* Ca2Ga3Al5 (Ibam): DFT-r2SCAN resistivity × MFP, worst axis 49.6 ×10⁻¹⁶ Ω m²
* rhombohedral KCoSe2 (R3m, rhombohedral): r2SCAN+rVV10 heat of formation -0.7 eV per atom